{"compound": "rock-salt niobium carbide", "space_group": "Fm3̄m", "method": "PBE+SOC", "cell volume V (8 atoms) [Å³]": 90.20, "volume per atom [Å³]": 11.28}